compound & symmetry & system & theory & remark & result \\
\hline
pilsenite (Bi4Te3) & R-3m & 1.5 GPa & rVV10 & - & lowest optical phonon at the zone centre (negative if imaginary) 31.21 cm⁻¹ \\
Zr2Ag3Ge & Pmm2 & - & r²SCAN & - & lowest optical phonon at the zone centre (negative if imaginary) 51.40 cm⁻¹ \\
intermetallic Zr3Sc3Ru2Pd4 & I4/mmm & +1.6% biaxial strain parallel to (110) & r²SCAN & - & lowest optical phonon at the zone centre (negative if imaginary) 59.57 cm⁻¹ \\
Sn2ZrS3Te3 & P3m1 & - & rVV10 & - & lowest optical phonon at the zone centre (negative if imaginary) 16.05 cm⁻¹ \\
Sr2LaRuO6 (strontium lanthanum ruthenium oxide) & P-1 & - & HSE06 & not the ground state & lowest optical phonon at the zone centre (negative if imaginary) 72.35 cm⁻¹ \\
TaNbCo3Cu & R3m & - & SevenNet-l3i5 (machine-learned potential) & - & lowest optical phonon at the zone centre (negative if imaginary) 49.26 cm⁻¹ \\
SrCd2N2 (strontium cadmium nitride) & P-3m1 & - & vdW-DF3-opt2 & - & lowest optical phonon at the zone centre (negative if imaginary) 101.8 cm⁻¹ \\
HfTiSi & P-62m & - & PET-OMat-S (machine-learned potential) & - & lowest optical phonon at the zone centre (negative if imaginary) 107.0 cm⁻¹ \\
NaCuSe (sodium copper selenide) & Cmcm & 6 GPa & r²SCAN+D3(BJ)-ATM & - & lowest optical phonon at the zone centre (negative if imaginary) 50.66 cm⁻¹; mean electronic relative permittivity 6.750; long-wavelength refractive index (mean over directions) 2.598 \\
intermetallic Ir5Pt & Cmmm & +1% biaxial strain parallel to (001) & PBEsol & - & lowest optical phonon at the zone centre (negative if imaginary) 103.1 cm⁻¹ \\
Zn2SiO4 & I-42m & - & rigid-ion Morse (force field) & - & lowest optical phonon at the zone centre (negative if imaginary) 190.9 cm⁻¹ \\
Ba2CN2Br2 & C2/m & - & r²SCAN & - & lowest optical phonon at the zone centre (negative if imaginary) 61.82 cm⁻¹; mean electronic relative permittivity 3.188; long-wavelength refractive index (mean over directions) 1.785 \\
K2AcSbSe4 & P2/m & - & r²SCAN & - & lowest optical phonon at the zone centre (negative if imaginary) -72.34 cm⁻¹; mean electronic relative permittivity 6.402; long-wavelength refractive index (mean over directions) 2.530 \\
Cs2SrZn2Se3S & Cm & - & r²SCAN & - & lowest optical phonon at the zone centre (negative if imaginary) 44.57 cm⁻¹ \\
intermetallic Au2AgZn & P4/mmm & - & r²SCAN & - & lowest optical phonon at the zone centre (negative if imaginary) 61.10 cm⁻¹ \\
ordered Si0.5Ge0.25Sn0.25 & Pmm2 & - & r²SCAN & - & lowest optical phonon at the zone centre (negative if imaginary) 44.39 cm⁻¹ \\
WTiSe3Te & P3m1 & (0001) in-plane biaxial strain of -4.5%, no out-of-plane cell relaxation & rVV10 & - & lowest optical phonon at the zone centre (negative if imaginary) 17.40 cm⁻¹ \\
ZrPtO4 (zirconium platinum oxide) & I41md & - & WC & - & lowest optical phonon at the zone centre (negative if imaginary) 57.19 cm⁻¹ \\
ordered Sn0.5Ge0.5O & P4mm & -1.5% biaxial strain parallel to (001) & rVV10 & doubtful & lowest optical phonon at the zone centre (negative if imaginary) 91.29 cm⁻¹ \\
GaAl2P2As & I-4m2 & [110] axis strained uniaxially by +3% & PBEsol & - & lowest optical phonon at the zone centre (negative if imaginary) 91.61 cm⁻¹; mean lattice thermal conductivity at 300 K 36.37 W/(m K); lattice thermal conductivity across the c axis at 300 K 41.37 W/(m K); mean lattice thermal conductivity at 300 K with a single isotope of each element 37.10 W/(m K) \\
PbMg2H6 & P4/mmm & - & HSE06 & - & lowest optical phonon at the zone centre (negative if imaginary) -160.4 cm⁻¹ \\
1T-SiTe2 & P-3m1 & +2% uniaxial strain along [11-20], other dimensions held & r²SCAN+D3(BJ) & - & lowest optical phonon at the zone centre (negative if imaginary) 78.79 cm⁻¹ \\
CsNbO3 & R3m & - & PBEsol & - & lowest optical phonon at the zone centre (negative if imaginary) 152.6 cm⁻¹; mean electronic relative permittivity 4.954; long-wavelength refractive index (mean over directions) 2.226; birefringence (extraordinary less ordinary index) -0.190 \\
Y2Hf2O7 pyrochlore & - & - & r²SCAN & - & lowest optical phonon at the zone centre (negative if imaginary) 48.36 cm⁻¹; mean electronic relative permittivity 4.200; long-wavelength refractive index (mean over directions) 2.049; birefringence (extraordinary less ordinary index) 0.000 \\